Simulation summary

Within r2SCAN meta-GGA, Cu$_{2}$Al$_{2}$Te$_{3}$Se (C2) is found to have a shear elastic modulus of 28 GPa and an elastic modulus of 73 GPa.
Cr$_{3}$Ni (Pm$\bar{3}$n) was studied in r2SCAN meta-GGA, where its magnitude of the Ni quadrupole coupling constant equals 14.3 MHz and its max. NQR freq. (Ni) equals 7.13 MHz.
Within r²SCAN+rVV10, KMnSb (P4/nmm) (at 300 K) is found to have an a-axis κ$_{ph}$ within one 100 nm crystallite of 3.1 W/(m·K), a grain-interior phonon thermal conductivity parallel to b at 100 nm grain size of 3.1 W/(m·K) and a single-grain lattice thermal conductivity κ$_{l}$ (c axis, 100 nm grain) of 0.94 W/(m·K).
Within r²SCAN+U shifted to the HSE06 gap, KLaFeAmO$_{6}$ (F$\bar{4}$3m) is found to have a RI (long-wavelength limit) of 2.36, a high-frequency dielectric constant of 5.58, a RI at 589 nm of 2.52, a direct optical absorption onset E$_{onset}$ at 1 μm⁻¹ of 2.88 eV, a calculated excess of the optical onset over the energy gap of 0.46 eV and a direct optical absorption onset E$_{onset}$ at 10 μm⁻¹ of 3.42 eV.
Within r2SCAN meta-GGA, Y$_{2}$Ni$_{3}$AgSn$_{4}$ (P$\bar{4}$m2) is found to have a number of 5s electrons per tin atom in filled states of 1.4, a Sn 5s-band center vs. E$_{F}$ (occupied states) of -8.01 eV, a number of 5p electrons per tin atom in filled states of 3.0 and a Sn 5p-band center vs. E$_{F}$ (occupied states) of -3.23 eV.
Zn$_{2}$GeSiAs$_{4}$ (I$\bar{4}$) was studied in r2SCAN meta-GGA, where its largest principal value of the r2SCAN BTE lattice thermal conductivity tensor at 300 K equals 19.43 W/(m·K).
Mn$_{\mathrm{Ho}}$ in PrHo$_{3}$S$_{6}$ (P2$_{1}$/m) (site 2e at 0.16 0.25 0.59) was studied in HSE06 hybrid DFT (remark: 4f levels left out), where its ε(+1/0) − E$_{v}$ equals 0.11 eV, its E$_{c}$ − ε(+1/0) equals 1.68 eV, its ε(0/−1) − E$_{v}$ equals 0.24 eV and its E$_{c}$ − ε(0/−1) equals 1.55 eV.
Sc$_{2}$NiAg (P4/mmm) was studied in DFT (PBEsol), where its mean density of states in a window of roughly ±0.4 eV centred on E$_{F}$ equals 0.786 states/eV per atom.